Simulation summary

[r2SCAN+DMFT at 600 K with a fixed double counting] cubic La12Co6Ag (Im-3, no. 204): magnetic-ion contribution to the states at the poorer edge of the DMFT gap (0 if there is no gap or a wide band sets it) = 0.00 %, electronic heat capacity coefficient by DMFT = 53.8 mJ/(mol K²)
[PBEsol+DMFT at 600 K with a fixed double counting] orthorhombic NiVTe2 (Pmna, no. 53), double counting: fixed, bands: pbesol, kelvin: 600: magnetic-ion contribution to the states at the poorer edge of the DMFT gap (0 if there is no gap or a wide band sets it) = 0.00 %, electronic heat capacity coefficient by DMFT = 9.2 mJ/(mol K²)
[r2SCAN+DMFT at 600 K with a fixed double counting] cubic Gd4CoCd (F-43m, no. 216): magnetic-ion contribution to the states at the poorer edge of the DMFT gap (0 if there is no gap or a wide band sets it) = 0.00 %, electronic heat capacity coefficient by DMFT = 9.54 mJ/(mol K²)
[PBEsol+DMFT at 600 K with a fixed double counting] MoMn2C (Cmcm), double counting: fixed, bands: pbesol, kelvin: 600: magnetic-ion contribution to the states at the poorer edge of the DMFT gap (0 if there is no gap or a wide band sets it) = 0.00 %, electronic heat capacity coefficient by DMFT = 15.6 mJ/(mol K²)